Calculated properties

At the r²SCAN+SOC level, valence-band holes in AgSbS2O8 (R-3) shows a S (900 K, doping 1e+18 cm⁻³) of 831 μV/K, a S (900 K, doping 1e+19 cm⁻³) of 633 μV/K, a S (900 K, doping 1e+20 cm⁻³) of 434 μV/K and a S (900 K, doping 1e+21 cm⁻³) of 231 μV/K.
According to r²SCAN+SOC, electrons as charge carriers in monoclinic double perovskite HfMgLa2O6 has a S (900 K, doping 1e+18 cm⁻³) of -806 μV/K, a S (900 K, doping 1e+19 cm⁻³) of -607 μV/K, a S (900 K, doping 1e+20 cm⁻³) of -409 μV/K and a S (900 K, doping 1e+21 cm⁻³) of -209 μV/K.
At the r²SCAN+SOC level, valence-band holes in thortveitite-type Zn2P2O7 shows a S (900 K, doping 1e+18 cm⁻³) of 709 μV/K, a S (900 K, doping 1e+19 cm⁻³) of 511 μV/K, a S (900 K, doping 1e+20 cm⁻³) of 315 μV/K and a S (900 K, doping 1e+21 cm⁻³) of 137 μV/K.
At the r²SCAN+SOC level, valence-band holes in 3R-CaGe2 (remark: The undoped crystal's own electrons and holes change the coefficient by 10 μV/K or more up to 10²⁰ per cm³ at 300 K, up to 10²⁰ at 600 K and up to 10²⁰ at 900 K, and the second set's often at heavier doping and lower temperature too. Those values, of which some even have their sign reversed, hang on the overlap, and on giving electrons and holes the same relaxation time. r2SCAN can close a real gap) shows a S (900 K, doping 1e+18 cm⁻³) of -51 μV/K, a S (900 K, doping 1e+19 cm⁻³) of -51 μV/K, a S (900 K, doping 1e+20 cm⁻³) of -47 μV/K and a S (900 K, doping 1e+21 cm⁻³) of 19 μV/K.
According to r²SCAN+SOC, valence-band holes in CH3NH3AsO2·H2O (P2_1) has a S (900 K, doping 1e+18 cm⁻³) of 684 μV/K, a S (900 K, doping 1e+19 cm⁻³) of 485 μV/K, a S (900 K, doping 1e+20 cm⁻³) of 287 μV/K and a S (900 K, doping 1e+21 cm⁻³) of 94 μV/K.
According to r²SCAN+SOC, holes in CsAs4F13 (I-4) (remark: The holes are so heavy that they may hop rather than move in bands, which the calculation assumes) has a S (900 K, doping 1e+18 cm⁻³) of 811 μV/K, a S (900 K, doping 1e+19 cm⁻³) of 613 μV/K, a S (900 K, doping 1e+20 cm⁻³) of 414 μV/K and a S (900 K, doping 1e+21 cm⁻³) of 216 μV/K.
At the r²SCAN+SOC level, valence-band holes in TiMgCu2Se4 (I-42m) (remark: The undoped crystal's own electrons and holes change the coefficient by 10 μV/K or more up to 10¹⁸ per cm³ at 600 K and up to 10¹⁹ at 900 K, and the second set's often at heavier doping and lower temperature too. Those values hang on the gap, and on giving electrons and holes the same relaxation time. r2SCAN usually makes a gap too narrow. HSE06 gives these bands a gap of 1.71 eV) shows a S (900 K, doping 1e+18 cm⁻³) of 74 μV/K, a S (900 K, doping 1e+19 cm⁻³) of 522 μV/K, a S (900 K, doping 1e+20 cm⁻³) of 418 μV/K and a S (900 K, doping 1e+21 cm⁻³) of 221 μV/K.
According to r²SCAN+SOC, valence-band holes in ordered Sr0.75Ca0.25Te (Cmmm) has a S (900 K, doping 1e+18 cm⁻³) of 610 μV/K, a S (900 K, doping 1e+19 cm⁻³) of 413 μV/K, a S (900 K, doping 1e+20 cm⁻³) of 223 μV/K and a S (900 K, doping 1e+21 cm⁻³) of 78 μV/K.